Within PET-MAD-S 1.6 (machine-learned potential), HgMgRb$_2$F$_6$ [Fm$\bar{3}$m, cubic] is found to have a unit cell volume (40 atoms) of 629.5 Å³.
cubic perovskite SnMgO$_3$ was studied in SCAN, where its cell volume equals 62.96 Å³, its number of formula units Z equals 1 and its volume per atom equals 12.59 Å³.
Sn$_2$ZrS$_2$Se$_4$ [C2/m, monoclinic] was studied in rev-vdW-DF2, where its volume of the conventional unit cell (18 atoms) equals 461.6 Å³.
Ag2NpBr5 [P1] was studied in r2SCAN+rVV10, where its volume of the conventional unit cell (8 atoms) equals 236.2 Å³.